First-principles data

* TiTa2Cr in P4/mmm: DFT-r2SCAN CIE 1976 lightness 77, a* value 2, b* (CIELAB color) 0.00, CIELAB chroma C* 2